{"formula": "O5 Ta1 V1", "sg": "Pm", "xc": "PET-OMAD-S (machine-learned potential)", "unit cell volume (7 atoms) [Å³]": 86.54}
{"formula": "Ag6 Ca1 Mg3 Sc2", "sg": "I4mm", "xc": "GAM", "unit cell volume [Å³]": 514.1, "number of formula units Z": 2}
{"formula": "Co1 Fe5 Ni4", "sg": "P4/mmm", "xc": "MEAM (force field)", "unit cell volume [Å³]": 114.8, "number of formula units Z": 1}
{"formula": "Mo1 Nb2 Ta4", "sg": "Cmmm", "xc": "HSE06", "unit cell volume [Å³]": 252.3, "number of atoms in the cell": 14}
{"formula": "ScFe", "sg": "Pm-3m", "xc": "PBE", "unit cell volume (Z = 1) [Å³]": 31.02}
{"formula": "Ba2 Ga3 Ge1 Pd4", "sg": "P-4m2", "xc": "r2SCAN", "unit cell volume [Å³]": 212.2, "number of formula units Z": 1}
{"formula": "Si5 Sn1", "sg": "P2/c", "xc": "GFN1-xTB (tight binding)", "unit cell volume (12 atoms) [Å³]": 279.2}
{"formula": "ZrWHfC3", "sg": "P3m1", "xc": "PBEsol", "unit cell volume [Å³]": 69.57, "number of formula units Z": 1, "volume per atom [Å³]": 11.59}
{"formula": "Al1 N3 Si1 Zn1", "sg": "P21", "xc": "PET-MAD-S 1.6 (machine-learned potential)", "unit cell volume (12 atoms) [Å³]": 124.2}
{"formula": "C3 Nb1 Ti1 W1", "sg": "P3m1", "xc": "BEEF-vdW", "unit cell volume [Å³]": 80.87, "number of formula units Z": 1}
{"formula": "Hf1 N8 Ti2 W1 Zr4", "sg": "I4/mmm", "xc": "PET-OMat-S (machine-learned potential)", "unit cell volume (32 atoms) [Å³]": 360.2}
{"formula": "SrNi2F6", "sg": "P-31m", "xc": "r2SCAN", "unit cell volume [Å³]": 124.4, "number of atoms in the cell": 9, "volume per atom [Å³]": 13.82}
{"formula": "B1 F4 N1 O1", "sg": "P212121", "xc": "r2SCAN+rVV10", "unit cell volume (Z = 4) [Å³]": 316.1}
{"formula": "Mn1 S3 Sc1", "sg": "Pnma", "xc": "r2SCAN", "unit cell volume (Z = 4) [Å³]": 361.4}
{"formula": "Mo7 O48 Sc16 W1", "sg": "Fmmm", "xc": "r2SCANh", "unit cell volume [Å³]": 3341, "number of formula units Z": 4}
{"formula": "Al5 P4 Sb1", "sg": "I-4", "xc": "SevenNet-0 (machine-learned potential)", "unit cell volume [Å³]": 442.4, "number of formula units Z": 2}
{"formula": "Hf1 Nb1 O8 Ti2", "sg": "Cmm2", "xc": "PET-OMat-S (machine-learned potential)", "unit cell volume [Å³]": 279.0, "number of atoms in the cell": 24}
{"formula": "Cu1 Nb1 O3", "sg": "R-3", "xc": "r2SCAN", "unit cell volume (hexagonal axes, 30 atoms) [Å³]": 341.1}
{"formula": "α-SnS", "sg": "Pnma", "xc": "r2SCAN", "unit cell volume (Z = 4) [Å³]": 204.2}
{"formula": "wurtzite InN", "sg": "P63mc", "xc": "WC", "unit cell volume [Å³]": 61.76, "number of atoms in the cell": 4, "volume per atom [Å³]": 15.44}
{"formula": "Br5 Cs2 Ir1", "sg": "P4/mmm", "xc": "PBEsol", "unit cell volume (Z = 1) [Å³]": 288.0, "volume per atom [Å³]": 36.00}
{"formula": "Zr3GeSn2", "sg": "P3m1", "xc": "r2SCAN", "unit cell volume [Å³]": 153.9, "number of formula units Z": 1}
{"formula": "LiI", "sg": "Fm-3m", "xc": "RPBE", "unit cell volume (8 atoms) [Å³]": 233.2}
{"formula": "As4 Mg1 Ni5", "sg": "P21/m", "xc": "r2SCAN+rVV10", "unit cell volume [Å³]": 282.8, "number of formula units Z": 2, "volume per atom [Å³]": 14.14}